DFT results

Compound	Space group	Case	Functional	Remark	Result
Pt6VZr	P4/mmm	-	r²SCAN	-	Fermi-level DOS projected onto Zr 4d orbitals (per eV per Zr atom) 0.13; Fermi-level DOS projected onto V 3d orbitals (per eV per V atom) 0.90; Fermi-level DOS projected onto Pt 5d orbitals (per eV per Pt atom) 0.41
ordered CdS0.25Te0.75	P-43m	keeping the Hg4STe3 lattice	PBE0	-	calculated minimum direct band gap 1.948 eV
GaZn3Ca4	R-3m	-	r²SCAN	-	C11 79.6 GPa; C12 21.8 GPa; C13 13.4 GPa; C33 86.6 GPa; C44 22.7 GPa; C14 -10.8 GPa
C3H4AgN3	Pna2_1	-	r2SCAN and r2SCAN+rVV10	-	refractive index na (E ∥ a) 1.826; index of refraction for b-polarized light 1.854; index of refraction for c-polarized light 1.648
ordered Sn0.5Ge0.5As	I-42d	-	WC	without LO-TO splitting	top zone-centre optical mode 248 cm^-1
Ac2LiSbO6	C2/m	-	r2SCAN with spin–orbit coupling	-	bandgap (r2SCAN, SOC included) 4.69 eV
B-type yttrium sesquioxide	-	Zr_Y, crystallographic site 4i, (x, y, z) = (0.47, 0, 0.19)	r2SCAN with HSE06 band edges	further charges may be stable	zero-phonon line energy E_ZPL for capture of a hole by the defect with charge 0 4.61 eV; reorganisation energy λ for hole capture by a centre of charge 0 1.13 eV; average phonon energy for hole capture in charge state 0 61 meV; lower limit on the Huang–Rhys factor for hole capture by a center of charge 0 18.5; classical barrier for nonradiative hole capture in charge state 0 2.69 eV; PL peak position for radiative hole capture by the 0 charge state 3.48 eV
NiSiF6·6H2O	R-3	-	r2SCAN+U+rVV10	-	mean atoms-in-molecules (AIM) basin volume for Ni 8.8 Å³; mean atoms-in-molecules (AIM) basin volume for H 1.9 Å³; mean atoms-in-molecules (AIM) basin volume for Si 2.3 Å³; mean atoms-in-molecules (AIM) basin volume for O 16.8 Å³; mean atoms-in-molecules (AIM) basin volume for F 14.3 Å³
FeB	Cmcm	+1.2% biaxial strain in the (001) plane	PBEsol	-	softest optical mode frequency at q = 0 (negative if unstable) 224.0 cm^-1
hexagonal dieuropium trioxide	-	at T = 600 K	r²SCAN	-	frequency at 50% cumulative lattice thermal conductivity for 100 nm grains 79 cm^-1; frequency at 90% cumulative lattice thermal conductivity for 100 nm grains 338 cm^-1
ordered CaGa0.75Al0.25	Pmm2	-	r²SCAN	-	per-atom electron population of the occupied Ga(4s) states 1.4; occupied Ga 4s band centre relative to EF -6.00 eV; per-atom electron population of the occupied Ga(4p) states 2.9; occupied Ga 4p band centre relative to EF -1.69 eV; per-atom electron population of the occupied Al(3p) states 2.8; occupied Al 3p band centre relative to EF -1.70 eV
AlNb2ZrC2	P6_3/mmc	-	BEEF-vdW	-	formation energy from the elements -0.7 eV/atom
ordered Ba0.2Sr0.5Ca0.3	C2/m	-	r²SCAN	-	volume dependence of the magnetic moment, ∂ln m/∂ln V 0.14; bulk modulus 11.3 GPa
G-La2Si2O7	P21/c	-	r²SCAN	-	formation energy from the elements -3.5 eV/atom
Fe2Pt3Zn	P4/mmm	-	r²SCAN	-	Fe local moment 3.33 μ_B
C2H6Br2SSe	P2_1/c	-	r2SCAN+rVV10	-	distance between the nearest carbon and hydrogen atoms 1.09 Å; distance between the nearest carbon and sulfur atoms 1.79 Å; distance between the nearest selenium and sulfur atoms 2.28 Å; distance between the nearest selenium and bromine atoms 2.49 Å
SnCaSr	P6_3/mmc	-	HSE06	-	calculated VBM–CBM gap 0.0 eV
PaAg2Na2Te4	C2/m	-	r2SCAN+rVV10	-	mean atoms-in-molecules (AIM) basin volume for Na 10.7 Å³; mean atoms-in-molecules (AIM) basin volume for Ag 21.7 Å³; mean atoms-in-molecules (AIM) basin volume for Pa 22.9 Å³; mean atoms-in-molecules (AIM) basin volume for Te 43.0 Å³
Tc2YbO8	P-3m1	-	r2SCAN+rVV10	-	per-atom electron population of the occupied O(2p) states 4.7; occupied O 2p band centre relative to EF -5.20 eV
TiCuSi2	I4/mmm	-	r²SCAN	-	ε2 at 0.5 eV excluding the intraband (Drude) term 34; ε2 at 0.75 eV excluding the intraband (Drude) term 30; ε2 at 1 eV excluding the intraband (Drude) term 28; ε2 at 1.25 eV excluding the intraband (Drude) term 33; ε2 at 1.5 eV excluding the intraband (Drude) term 37; ε2 at 2 eV excluding the intraband (Drude) term 24
Zr3HfN	Pm-3m	-	r²SCAN	-	plasma frequency 4.36 eV; root-mean-square Fermi velocity 3.96 ×10⁵ m/s; product of electrical resistivity ρ and carrier mean free path λ 10.7 ×10⁻¹⁶ Ω m²
BiY6Sb2Te3	C2/m	-	r2SCAN+rVV10	-	Vzz(Bi) 3.22 ×10²¹ V/m²; quadrupole asymmetry parameter for bismuth 0.42; absolute value of the nuclear quadrupole coupling constant of bismuth 32.8 MHz; frequency of the uppermost Bi NQR line 5.39 MHz; Vzz(Sb) 1.50 ×10²¹ V/m²; quadrupole asymmetry parameter for antimony 0.01
TlNiTe	C2/m	-	PET-OMat-S (machine-learned potential)	-	softest optical mode frequency at q = 0 (negative if unstable) 47.15 cm^-1
PuPdO4	P2_1/c	-	r²SCAN	-	mh* (3° from c) 1.1 m_e; mh* (∥ b) 1.3 m_e; mh* (3° from a*) 9.7 m_e
fluorite-type Sn2Pt	Fm-3m	-	r²SCAN	-	upper limit of the phonon spectrum 181 cm^-1; centroid of the phonon DOS 111 cm^-1; Debye temperature from the mean phonon frequency 213 K; widest gap in the phonon density of states 0 cm^-1; zero-point energy 20.6 meV per atom; specific heat capacity at constant volume cV (T = 298 K) 0.168 kJ/(kg K)
Hg2GeSiP4	I-4	neutral Si vacancy, Si-rich	r²SCAN	ends as P on Si's site beside a vacancy of P	ΔM_tot 0.0 μ_B
InCr2S4	Fd-3m	-	r²SCAN	-	position of the reflectivity dip 420 nm; dip reflectivity R_dip 23 %
rhombohedral dibismuth triselenide	-	-	HSE06 with spin–orbit coupling	-	intrinsic thermopower at room temperature with a scattering rate proportional to the density of states -119 μV K⁻¹; intrinsic thermopower at 600 K with a scattering rate proportional to the density of states -106 μV K⁻¹; intrinsic thermopower at 900 K with a scattering rate proportional to the density of states -88 μV K⁻¹
Pm-3m TbZn(100) on P6322 CaTa4O11(11-22)	-	-	r2SCAN+rVV10	this method failed a lab check: work of separation	ideal work of separation 2.55 J m⁻²
Sr2V2O7	P-1	at 300 K	r²SCAN	-	frequency at 50% cumulative lattice thermal conductivity for 100 nm grains 60 cm^-1; frequency at 90% cumulative lattice thermal conductivity for 100 nm grains 268 cm^-1
ZnCu2Pd9	P4/mmm	-	r²SCAN	-	per-atom electron population of the occupied Pd(4d) states 9.4; occupied Pd 4d band centre relative to EF -2.66 eV; per-atom electron population of the occupied Cu(3d) states 9.8; occupied Cu 3d band centre relative to EF -2.09 eV; per-atom electron population of the occupied Zn(3d) states 10; occupied Zn 3d band centre relative to EF -7.02 eV
BaCo2P2O8	P-3	-	r2SCAN+U	has imaginary modes; without LO-TO splitting	top zone-centre optical mode 1197 cm^-1